Simulation summary

With DFT-PBE, we obtain for ordered NaBr0.25Cl0.75 in Pm-3m, no. 221 (remark: doubtful: it includes the strain energy of another functional's geometry) an energy of mixing from NaCl and NaBr in the Fm-3m structure of 9.436 meV/atom.